DFT results

[DFT (PBEsol)] americium(III) iodide (AmI3) (P63/m, #176) (remark: another spin order may be lower): magnetic moment per formula unit = 6.0 μB
[DFT (PBEsol)] Fe5Pt4Ni (Pmmm, #47): magnetic moment per formula unit = 16.08 μB
[PBE0] Ag2Cu2TeO6 (C2/m, #12): magnetic moment per formula unit = 0.00 μB
[r²SCAN+U] CuMgMn3O8 (C2/m, #12): magnetic moment per formula unit = 8.00 μB
[r²SCAN+rVV10] NaPaO3 (R-3): magnetic moment per formula unit = 0.00 μB
[r²SCAN+U] cryolite-type trisodium hexafluoromanganate: magnetic moment per formula unit = 4.0 μB
[r2SCAN meta-GGA] yttrium orthoscandate (YScO3) (R-3, #148): magnetic moment per formula unit = 0.00 μB
[r²SCAN+rVV10] Mg7Au2In (I4/mmm, #139): magnetic moment per formula unit = 0.00 μB
[HSE06 hybrid DFT] n = 2 Ruddlesden–Popper Sr3Ti2O7: magnetic moment per formula unit = 0.00 μB
[r2SCAN meta-GGA] aluminium trifluoride (AlF3) (P-1, #2): magnetic moment per formula unit = 0.00 μB
[DFT (PBE)] thallium gallium selenide (TlGaSe2) (I4/mcm, #140): magnetic moment per formula unit = 0.00 μB
[r²SCAN+rVV10] AgGaTeS (Cc, #9): magnetic moment per formula unit = 0.00 μB